DFT results

At the r²SCAN level, NbTa4Ti (P-3m1) shows a resistivity times mean free path along worst axis of 6.90 ×10⁻¹⁶ Ω m² and a spin polarisation of current of 16 %.